First-principles data

* MgGd2O2Se2 (P4_2/nmc, No. 137): DFT (r2SCAN) volume of the unit cell (14 atoms) 278.9 Å³
* Sn3GeCSi7 (Cm): DFT-PBEsol volume of the unit cell (Z = 2) 502.1 Å³